Simulation summary

| compound | symmetry | case | theory | E<sub>bind</sub> (single Ni interstitial) [eV] | relaxation volume of one Ni interstitial [Å^3] | difference in total cell magnetic moment (with minus without one interstitial Ni atom) [μB] |
|---|---|---|---|---|---|---|
| orthorhombic Ta<sub>2</sub>Ge | Pnma | interstitial Ni atom (Ni<sub>i</sub>) | r²SCAN | -1.93 | 13.7 | 0.00 |